Computed values

Crystal; Symmetry; Case; Method; Result
Pd2HfS6; P-3m1; start: r²SCAN, carriers: electrons; G0W0 from r2SCAN; "electron effective mass m* from single-shot GW along the axis of smallest mass 0.41 m_0; electron effective mass m* from one-shot GW along the axis of largest mass 9.52 m_0; assured DOS mass m_d* for electrons from G₀W₀ 2.67 m_0; electron complexity factor (G0W0) 11.4; assured G₀W₀ conduction-band complexity factor 8.9"
AgZn2GaS4; I-42m; start: r²SCAN, carriers: electrons; G0W0 from r2SCAN; "electron effective mass m* from single-shot GW along the axis of smallest mass 0.19 m_0; electron effective mass m* from one-shot GW along the axis of largest mass 0.19 m_0; n-type DOS effective mass m_d* at the G₀W₀ level 0.19 m_0; assured DOS mass m_d* for electrons from G₀W₀ 0.19 m_0; electron complexity factor (G0W0) 1; assured G₀W₀ conduction-band complexity factor 1"